Calculated properties

Pt3Ag2Cu2 in P-1 | SevenNet-l3i5 (machine-learned potential) | volume of the unit cell (7 atoms) 106.2 Å³ | volume per atom 15.17 Å³